Simulation summary

formula & space group & system & method & remark & result & observed \\
\hline
MnNiSi (manganese nickel silicide) & #189 & - & DFT-r2SCAN & the magnetic order is undecided & largest atom-resolved magnetic moment 3.30 μ_B; volume magnetization μ0M 1.05 T; magnitude of the spin polarisation P at the Fermi energy 16 %; energetic preference for ferromagnetism over the lowest-lying alternative ordering 2 meV per magnetic atom & MnNiSi (Pnma): saturation moment per atom 0.773 μB (300 K, at 20 kOe) \\
TaNbC2 (tantalum niobium carbide) & #187 & (11-20)-oriented surface, film thickness 9.0 Å & DFT (LDA) & - & surface energy per unit area 2.95 J m-2 & - \\